Calculated properties

HSE06 + SOC predicts that monoclinic SbAs3Se6 (P2_1/m) has a relaxation-time-normalized electrical conductivity of the undoped crystal at 600 K of 0.0013 ×10¹⁸ per Ω m s and a relaxation-time-normalized electrical conductivity of the undoped crystal at 900 K of 0.041 ×10¹⁸ per Ω m s. r²SCAN predicts that monoclinic Pd2AgAl8 (C2/m) has an average Bader volume per Pd atom of 29.2 Å3, an average Bader volume per Ag atom of 23.7 Å3 and an average Bader volume per Al atom of 11.2 Å3.